{"formula": "RbAgO(110) (I4/mmm)/Ta2O5(100) (C2/c) stack, lattice match 2", "xc": "r²SCAN+rVV10 with HSE06 band edges", "valence band offset (RbAgO relative to Ta2O5) [eV]": 0.343, "conduction band offset (RbAgO relative to Ta2O5) [eV]": -1.46}
{"formula": "tetragonal Hf2Ge", "sg": "I4/mcm", "case": "Cr replacing Hf, substituted fraction x = 1/16", "xc": "PBEsol", "DOS within ~0.4 eV of E_F [states/eV per atom]": 0.483, "spin polarization near the Fermi level [%]": 5.12, "total magnetization of the cell [μ_B]": 0.373, "largest local magnetic moment (spin contribution) [μ_B]": 0.960}
{"formula": "AlGeTe3 (2L)", "xc": "r²SCAN+rVV10", "remark": "this method failed a lab check: work of separation", "work of separation [J/m2]": 0.245}
{"formula": "BaMnRhP2", "sg": "I-4m2", "case": "(100) surface, 5.9 Å film", "xc": "HISS", "remark": "doubtful: it includes the strain energy of another functional's geometry", "surface energy σ [J/m2]": 0.13}
{"formula": "tetragonal Sc7AlN8", "sg": "I4/mmm", "xc": "PBEsol", "minimum optical phonon frequency ω_min at the Γ point (imaginary modes negative) [cm^-1]": 47.32}
{"formula": "triclinic La2MgWO6", "sg": "P-1", "xc": "r²SCAN+U", "occupation n_5d per La atom": 1.2, "centroid of the occupied La 5d PDOS (E_VBM = 0) [eV]": -4.63, "occupation n_4f per La atom": 0.2, "centroid of the occupied La 4f PDOS (E_VBM = 0) [eV]": -3.66, "occupation n_5d per W atom": 3.5, "centroid of the occupied W 5d PDOS (E_VBM = 0) [eV]": -4.04}
{"formula": "Po3Bi2", "case": "nanosheet, bilayer, 180° twist, Po above subsurface Po", "xc": "HSEsol", "calculated band gap [eV]": 0.39}
{"formula": "monoclinic Li2MnSnS4", "sg": "Pc", "xc": "r²SCAN", "stiffness matrix element C44 [GPa]": 17.0, "stiffness matrix element C55 [GPa]": 15.9, "stiffness matrix element C66 [GPa]": 14.2, "stiffness matrix element C15 [GPa]": 0.2, "stiffness matrix element C25 [GPa]": 0.1, "stiffness matrix element C35 [GPa]": 0.3}
{"formula": "trigonal InMnGaCl6", "sg": "P312", "xc": "TASK", "net spin moment [μ_B/atom]": 0.56}
{"formula": "Y4C5(110) (Pbam)/WC(11-20) (P-6m2)", "xc": "r²SCAN+rVV10", "work of separation [J/m2]": 2.99, "minimum atom–atom distance between film and substrate [Å]": 1.47, "contact potential difference (CPD) [eV]": -1.20}
{"formula": "Fe10OF19", "sg": "P1", "xc": "r²SCAN+U", "mean Bader atomic volume of iron [Å³]": 9.6, "mean Bader atomic volume of oxygen [Å³]": 14.2, "mean Bader atomic volume of fluorine [Å³]": 13.3}
{"formula": "Ag5GeO4", "sg": "P21/c", "xc": "r²SCAN", "hole effective mass at 5° from the c axis [mₑ]": 2.0, "effective hole mass parallel to b [mₑ]": 2.0, "m* of holes at 5° from the normal to (100) [mₑ]": 4.4}
{"formula": "tetragonal Pt4Pd6LiCu", "sg": "I4/mmm", "xc": "AM05", "remark": "doubtful: it includes the strain energy of another functional's geometry", "E_form [eV/atom]": -0.08}
{"formula": "monoclinic Y3PdAl3", "sg": "C2/m", "xc": "r²SCAN", "net spin moment [μ_B/atom]": 0.09}
{"formula": "orthorhombic AgAlTeS", "sg": "I212121", "case": "electrons as charge carriers", "xc": "HSE06 with spin–orbit coupling", "max. power factor/τ (T = 300 K) [×10¹⁰ W/(m K² s)]": 1.9, "max. power factor/τ (T = 600 K) [×10¹⁰ W/(m K² s)]": 5.3, "max. power factor/τ (T = 900 K) [×10¹⁰ W/(m K² s)]": 9.5}
{"formula": "cubic Tl2TiBr6", "sg": "Fm-3m", "xc": "r²SCAN+rVV10", "calculated spin-orbit-corrected direct band-gap energy [eV]": 1.51}
{"formula": "MgV2O5", "sg": "Cmcm", "xc": "r²SCAN+rVV10", "net spin moment [μ_B/atom]": 0.25}
{"formula": "Ba4SrAg2", "sg": "P21/m", "xc": "r²SCAN", "V_zz at the Sr nucleus [×10²¹ V/m²]": 2.42, "strontium electric field gradient (EFG) asymmetry parameter": 0.21, "abs(C_Q) for Sr [MHz]": 17.8, "highest NQR transition frequency for Sr [MHz]": 2.96}
{"formula": "triclinic C10H12O4", "sg": "P-1", "xc": "r²SCAN+rVV10", "density of states effective mass for electrons [mₑ]": 2.9, "N_C (300 K) [cm^-3]": 1.3e+20, "energy separation to the next conduction band [eV]": 0.10, "hole effective mass m_p* [mₑ]": 2.0, "valence-band density-of-states effective mass [mₑ]": 2.7, "N_v at 300 K [cm^-3]": 1.1e+20}
{"formula": "Ag3Hg2In3Te8", "sg": "P-4", "case": "electrons", "xc": "r²SCAN with spin–orbit coupling", "remark": "The undoped crystal's own electrons and holes change the coefficient by 10 μV/K or more up to 10¹⁸ per cm³ at 600 K and up to 10¹⁹ at 900 K, and the second set's often at heavier doping and lower temperature too. Those values hang on the gap, and on giving electrons and holes the same relaxation time. r2SCAN usually makes a gap too narrow. HSE06 gives these bands a gap of 0.48 eV", "Seebeck coefficient S at T = 900 K and doping concentration 1e+18 cm⁻³ [uV/K]": -99, "Seebeck coefficient S at T = 900 K and doping concentration 1e+19 cm⁻³ [uV/K]": -126}
{"formula": "triclinic ZnIn2Se3S", "sg": "P1", "xc": "r²SCAN", "thermal expansion contribution to the band gap temperature coefficient at 300 K [meV/K]": -0.03, "band gap shift due to zero-point lattice expansion [meV]": -2, "implicit (lattice dilation) shift of E_g at 300 K from its static-lattice value [meV]": -8}
{"formula": "cubic potassium metaaluminate", "xc": "r²SCAN", "nearest-neighbour bond length d(Al–O) [Å]": 1.73, "nearest-neighbour bond length d(K–O) [Å]": 3.31}
{"formula": "monoclinic TiS3 (titanium trisulphide)", "sg": "P21/m", "case": "N replacing S, 2e Wyckoff site, (x, y, z) = (0.62, 0.25, 0.83)", "xc": "r²SCAN+rVV10 with HSE06 band edges", "transition level ε(0/-1) measured from the VBM [eV]": 0.48, "transition level ε(0/-1) measured down from the CBM [eV]": 0.61}
{"formula": "orthorhombic K2AuAgO4 (010)", "sg": "Amm2", "case": "thickness t = 10.7 Å", "xc": "HSE06", "CBM depth below vacuum [eV]": 3.17}